## monoclinic C12H16MgO8 (P21/c, monoclinic)
r2SCAN+rVV10 results
cell volume V: 643.1 Å³
number of formula units Z: 2

## Mg2In2IBr3Cl2 (Fmmm)
MACE-MPA-0 (machine-learned potential) results
volume of the unit cell: 1191 Å³
number of atoms in the cell: 40
volume per atom: 29.78 Å³